Computed values

1. SrSnF6 (Fm-3m), F vacancy: r²SCAN with HSE06 band edges transition level ε(1+/0) measured from the VBM 5.16 eV, transition level ε(1+/0) measured down from the CBM 2.93 eV, transition level ε(0/1-) measured from the VBM 6.32 eV, transition level ε(0/1-) measured down from the CBM 1.77 eV
2. sinoite (disilicon dinitride oxide), phosphorus-hydrogen pair (P$_{Si}$–H$_{i}$): HSE (remark: some electrons of P_Si–H_i(-4) may be the host's own; P_Si–H_i(-4) may not be converged; the host may rearrange around P_Si–H_i(-4)) transition level ε(2-/4-) measured from the VBM 6.27 eV, transition level ε(2-/4-) measured down from the CBM 0.34 eV
3. Cd$_2$(SO$_4$)(OH)$_2$ (C2/c, No. 15), substitutional fluorine on the oxygen site (FO), Wyckoff position 8f (0.18, 0.13, 0.8): DD-RSH-CAM transition level ε(1+/1-) measured from the VBM 5.56 eV, transition level ε(1+/1-) measured down from the CBM 1.36 eV
4. h-BN (P63/mmc), vacancy of B next to interstitial H: PBE0 transition level ε(0/1-) measured from the VBM 2.08 eV, transition level ε(1-/2-) measured from the VBM 4.01 eV
5. Y$_3$BiO$_7$ (P$\bar{1}$, No. 2), missing oxygen atom (VO), on the 2i (0.45, 0.36, 0.66) site: DD-RSH-CAM (remark: further charges may be stable) transition level ε(2+/0) measured from the VBM 2.51 eV, transition level ε(2+/0) measured down from the CBM 1.69 eV
6. WMoS$_4$ (P$\bar{6}$m2, No. 187), substitutional fluorine on the sulfur site (FS), Wyckoff site 2g, x = 0, y = 0, z = 0.38: HSE transition level ε(1+/0) measured from the VBM 0.38 eV, transition level ε(1+/0) measured down from the CBM 0.99 eV
7. Ba2TiS4 (P21/m), interstitial S: r²SCAN+rVV10 with HSE06 band edges transition level ε(2+/0) measured from the VBM 0.28 eV, transition level ε(2+/0) measured down from the CBM 3.02 eV, transition level ε(0/2-) measured from the VBM 2.64 eV, transition level ε(0/2-) measured down from the CBM 0.66 eV
8. amorphous SrTiO3, interstitial C, mean over sites: HSE (remark: this method failed its lab check; a learned potential made the glass) transition level ε(4+/3+) measured from the VBM 3.30 eV, transition level ε(4+/3+) measured down from the CBM 1.51 eV, transition level ε(3+/2+) measured from the VBM 2.19 eV, transition level ε(3+/2+) measured down from the CBM 2.62 eV, transition level ε(2+/1+) measured from the VBM 3.76 eV, transition level ε(2+/1+) measured down from the CBM 1.04 eV